La₃Au₃Bi₄ [I4̄3d], Bi vacancy | r2SCAN+rVV10 with HSE06 band edges | number of unpaired electrons in the +1 charge state: 0.00 | number of unpaired electrons in the 0 charge state: 1 | number of unpaired electrons in the -1 charge state: 0.00
Y₂Cu₂O₅ [Pnma], calculated at 300 K | DFT (r2SCAN) | κ_L: 6.7 W m⁻¹ K⁻¹ | lattice thermal conductivity κ_l in the absence of isotopic disorder: 6.7 W m⁻¹ K⁻¹ | polycrystalline lattice thermal conductivity (100 nm grain size): 3.7 W m⁻¹ K⁻¹ | thermal diffusivity due to phonons: 2.7 mm²/s | constant-volume heat capacity: 2.44 MJ/(m³ K) | specific-heat-weighted anharmonic phonon linewidth in percent of frequency: 2.5